DFT results

We ran r²SCAN on Pd₆CuAl intermetallic (No. 123) and found that its number of electrons in occupied 4d states per Pd atom is 9.3, its barycentre of the filled part of the Pd 4d band referenced to the Fermi energy is -2.78 eV, its number of electrons in occupied 3d states per Cu atom is 9.7, its barycentre of the filled part of the Cu 3d band referenced to the Fermi energy is -2.22 eV, its number of electrons in occupied 3p states per Al atom is 2.0 and its barycentre of the filled part of the Al 3p band referenced to the Fermi energy is -3.90 eV.
When a SrTiO₃(100)/Ba₂In₂O₅(100) junction is calculated with r2SCAN+rVV10, the ideal work of separation (W_sep) is 1.90 J/m^2, the minimum distance across the interface d_min is 1.78 Å and the potential step due to the interface dipole is 0.429 eV.